Within r2SCAN with HSE06 band edges, Cr on Zr's site in SrZrO3 (Pnma) is found to have a zero-phonon line for electron capture in charge state 0 of 3.10 eV, a relaxation energy E$_{rel}$ (electron capture, initial charge 0) of 0.93 eV, an avg. phonon energy (e⁻ capture at q = 0) of 78 meV, a Huang–Rhys factor S (lower bound, electron capture, q = 0) of 12.0, a classical activation energy for non-radiative electron capture by a centre of charge 0 of 1.27 eV and an emission peak energy for radiative electron capture in charge state 0 of 2.17 eV.
Within r2SCAN+rVV10 with HSE06 band edges, substitutional S on the F site in C$_{18}$H$_{6}$F$_{6}$N$_{2}$O$_{4}$ (P2$_{1}$/c) (Wyckoff position 4e at (0.33, 0.02, 0.72)) (remark: further charges may be stable) is found to have a zero-phonon line energy E$_{ZPL}$ for capture of a hole by the defect with charge -1 of 1.83 eV, a structural relaxation energy after a defect of charge -1 captures a hole of 0.23 eV, a mean phonon energy of the q → q + 1 hole-capture transition with q = -1 of 111 meV, a vertical emission energy for radiative hole capture by the -1 state of 1.60 eV and an emission FWHM at 300 K for hole capture in charge state -1 of 0.38 eV.